K<sub>2</sub>USb<sub>2</sub>Se<sub>6</sub> (C2/m, No. 12) by r²SCAN+rVV10 → volume of the unit cell (Z = 2) 691.0 Å³